Simulation summary

Formula  Case  Method  Transition level (+/−) above E_v [eV]  Transition level (+/−) below E_c [eV]
calcium ferrite-type SrIn2O4  Li_Sr  DD-RSH-CAM  1.94  2.66